DFT results

compound & space group & theory & DOS(EF) [per eV per atom] \\
\hline
La3Ni3Sb4 & I-43d & r²SCAN & 0.95 \\
CoFe₃ & #63 & r²SCAN & 0.30 \\
AuRh₃Ca₂ & #166 & r²SCAN & 0.59 \\
Ca6Pd2Al & Immm & r²SCAN & 0.56 \\
Ba2Pt2Au & C2/c & r²SCAN & 0.29 \\
La2AlSn & Amm2 & r²SCAN & 0.49 \\
In₂Zr₂Mg & #127 & r²SCAN & 0.43 \\
TaSe₄ & #124 & r²SCAN & 0.24 \\